* GaIrNiFe (space group F-43m): DFT (r2SCAN) total magnetic moment 4.07 μB per formula unit
* Cu2SiO3(SeO3) (space group P1): r²SCAN+rVV10 total magnetic moment 0.00 μB per formula unit
* Zn3CdS4 (space group P-43m): hybrid DFT (HSE06) total magnetic moment 0.00 μB per formula unit
* Mn2MoTa3 (space group P4/mmm): DFT (r2SCAN) total magnetic moment 0.30 μB per formula unit
* GaNi2Mg (space group Fm-3m): DFT (r2SCAN) total magnetic moment 0.00 μB per formula unit
* V6Sc4C9 (space group Cm): DFT (r2SCAN) total magnetic moment 0.00 μB per formula unit
* Ti5Mg3N8 (space group R-3m): DFT (r2SCAN) total magnetic moment 0.00 μB per formula unit
* MnCa2NaBr8 (space group P2/m): r²SCAN+U+rVV10 total magnetic moment 0.00 μB per formula unit
* SnHf2O6 (space group P2_1/c): DFT (r2SCAN) total magnetic moment 0.00 μB per formula unit
* Co3Rb3F14 (space group P-1): r²SCAN+U (remark: the magnetic order is undecided) total magnetic moment 6.0 μB per formula unit
* Co2Mo (space group Fd-3m): DFT (PBE) (remark: another spin order may be lower) total magnetic moment 1.97 μB per formula unit
* Mg5CaP4 (space group P-3m1): DFT (r2SCAN) total magnetic moment 0.00 μB per formula unit
* MnLa2Ge4 (space group Amm2): DFT (r2SCAN) total magnetic moment 0.00 μB per formula unit
* TiWMoC3 (space group R3m): DFT (r2SCAN) total magnetic moment 0.00 μB per formula unit
* ReW3C4 (space group P-6m2): DFT (r2SCAN) total magnetic moment 0.00 μB per formula unit
* ZnMg2O3 (space group P-3m1): hybrid DFT (HSE06) total magnetic moment 0.00 μB per formula unit
* Ga4GeS4 (space group I-4): DFT (r2SCAN) total magnetic moment 0.00 μB per formula unit
* PuZnO4 (space group Pnc2): DFT (r2SCAN) total magnetic moment 2.00 μB per formula unit
* Ta2Ni4O9 (space group P-3c1): r²SCAN+U total magnetic moment 0.00 μB per formula unit
* GaCrIr2O8 (space group Immm): r²SCAN+rVV10 (remark: another spin order may be lower) total magnetic moment 0.75 μB per formula unit
* SnSr2 (space group Fm-3m): DFT (r2SCAN) total magnetic moment 0.00 μB per formula unit
* Heusler GaMnCo2: HSE12 total magnetic moment 7.70 μB per formula unit
* Al17IrZr36C18 (space group P-6m2): DFT (r2SCAN) (remark: the magnetic order is undecided) total magnetic moment 0.88 μB per formula unit
* Na4HgAs2 (space group R-3m): r²SCAN+rVV10 total magnetic moment 0.00 μB per formula unit